Computed values

| compound | space group | theory | result |
|---|---|---|---|
| AgTeI₃ | #1 | r2SCAN+rVV10 | silver 4d occupation number per atom 9.9; Ag 4d-band center vs. VBM (occupied states) -3.01 eV; tellurium 5s occupation number per atom 1.9; Te 5s-band center vs. VBM (occupied states) -11.33 eV; tellurium 5p occupation number per atom 3.7; Te 5p-band center vs. VBM (occupied states) -3.26 eV |
| La₄RuIr | #15 | r2SCAN meta-GGA | lanthanum 5d occupation number per atom 2.1; occupied La 5d band centre relative to E_F -1.97 eV; lanthanum 4f occupation number per atom 0.2; occupied La 4f band centre relative to E_F -2.04 eV; ruthenium 4d occupation number per atom 7.4; occupied Ru 4d band centre relative to E_F -2.24 eV |